Simulation summary

Calculations on Ca2TiF6 in P-3m1 with DFT (r2SCAN) yield a cell volume V of 114.0 Å³ and a number of formula units Z of 1.
Calculations on Ga5Al5C6N2 in P3m1 with DFT (PBEsol) yield a volume of the unit cell of 210.6 Å³ and a number of formula units Z of 1.
Calculations on NbO$_{6}$Pb$_{2}$Zr in P4/mmm with DFT (r2SCAN) yield a cell volume (Z = 1) of 138.9 Å³.
Calculations on AgAl$_{3}$Cu$_{2}$Sc$_{2}$Zr in Amm2 with hybrid DFT (HSE06) yield a unit cell volume of 315.3 Å³ and a number of atoms in the cell of 18.
Calculations on Ag$_{2}$Ba$_{3}$Bi$_{4}$ in C2/m with PET-MAD-S 1.6 (machine-learned potential) yield a unit cell volume of 643.3 Å³ and a number of formula units Z of 2.
Calculations on Ba$_{2}$LuO$_{6}$Pu in C2/m with DFT (r2SCAN) yield a unit-cell volume (Z = 2) of 318.0 Å³.
With DFT (LDA), we obtain for Mo3S5Se in R3 a cell volume V (hexagonal axes) of 481.5 Å³ and a number of formula units Z of 3.
With DFT (PBE), we obtain for CrF$_{6}$KNi in P4/nmm a unit cell volume (18 atoms) of 250.9 Å³.